Calculations on orthorhombic VTi8Sb2 [#71] with r2SCAN yield a zz component of the V electric-field-gradient tensor in its principal axis system of 4.48 ×10²¹ V/m², a V-site field-gradient asymmetry parameter of 0.97, a V quadrupolar coupling constant C_Q (absolute value) of 5.63 MHz, a highest ν_NQR(V) of 1.08 MHz, a zz component of the Sb electric-field-gradient tensor in its principal axis system of 5.16 ×10²¹ V/m² and a Sb-site field-gradient asymmetry parameter of 0.68. With spin-polarised G₀W₀@r2SCAN (with PBEsol+U's spin-orbit coupling added), we obtain for LaMnSbO6 [P312] (start: r²SCAN) a r2SCAN+G0W0 band gap with SOC of 4.46 eV, a CBM spin splitting (G0W0+SOC, r²SCAN starting point) of 0.00 eV and an energy of the lowest unoccupied d level above the conduction band minimum (G0W0 on r2SCAN, with SOC) of 0.00 eV. With r2SCAN, we obtain for tetragonal Zn2AuMg [#119] an absorption cross section per unit volume of a small sphere in water from 400 to 700 nm of 8.0 μm²/μm³ and an absorption cross section per unit volume of a small sphere in water from 700 to 1350 nm of 1.9 μm²/μm³. With HSE06, we obtain for the (111) face of cubic Rh6Hf2C [#225] (t_film = 13.7 Å) a workfunction of 5.11 eV. Calculations on monoclinic MgCm2VO6 [#12] with r2SCAN+U yield a Cm-site μ_spin magnitude (incl. SO coupling) of 6.23 μB, a magnitude of the spin contribution to the vanadium magnetic moment in the presence of SOC of 0.78 μB and a total spin magnetic moment with spin-orbit coupling of 1.00 μB per formula unit. With r2SCAN+SOC, we obtain for monoclinic ZnCaAs [#12] (remark: The undoped crystal's own electrons and holes change the coefficient by 10 μV/K or more up to 10¹⁸ per cm³ at 600 K and up to 10¹⁹ at 900 K, and the second set's often at heavier doping and lower temperature too. Those values hang on the gap, and on giving electrons and holes the same relaxation time. r2SCAN usually makes a gap too narrow. HSE06 gives these bands a gap of 0.77 eV) a largest principal value of the undoped σ/τ tensor at 300 K of 1.8e-05 ×10¹⁸ per Ω m s, a largest principal value of the undoped σ/τ tensor at 600 K of 0.019 ×10¹⁸ per Ω m s, a largest principal value of the undoped σ/τ tensor at 900 K of 0.26 ×10¹⁸ per Ω m s, an intrinsic conductivity per relaxation time σ/τ at 300 K along the second most conductive axis of 1.6e-05 ×10¹⁸ per Ω m s, an intrinsic conductivity per relaxation time σ/τ at 600 K along the second most conductive axis of 0.017 ×10¹⁸ per Ω m s and an intrinsic conductivity per relaxation time σ/τ at 900 K along the second most conductive axis of 0.22 ×10¹⁸ per Ω m s. Calculations on V_Ni^× in orthorhombic NiSc3C4 [#71] (nickel-rich environment) with r2SCAN yield an energy of formation of 2.22 eV. With vdW-DF-C09, we obtain for cubic ordered Mg0.25Hg0.75Se [#215] (remark: doubtful: it includes the strain energy of another functional's geometry) an E_form of -0.45 eV per atom. Calculations on orthorhombic Fe5Mn24 [#42] with r2SCAN yield a volume per atom of 13.7 Å³/atom. Calculations on hexagonal Fr3OBr [#194] with r2SCAN yield a mean clamped-ion dielectric constant of 3.362 and a directionally averaged long-wavelength refractive index of 1.834. Calculations on cubic Cd3SrRb4F12 [#229] with r2SCAN yield a d_NN(Cd–F) of 2.16 Å, a d_NN(Sr–F) of 2.33 Å and a d_NN(Rb–F) of 3.18 Å. With r2SCAN+rVV10, we obtain for tetragonal MnSrGe [#129] (at 300 kelvin) an upper cut-off frequency enclosing 50% of the integrated spectral thermal conductivity κ(ω) for 100 nm grains of 92 cm-1 and an upper cut-off frequency enclosing 90% of the integrated spectral thermal conductivity κ(ω) for 100 nm grains of 137 cm-1.